Calculated properties

1. Mo2NiPd6 [Fmmm]: r²SCAN distance between the nearest nickel and palladium atoms 2.68 angstrom, shortest Mo–Mo bond length 2.69 angstrom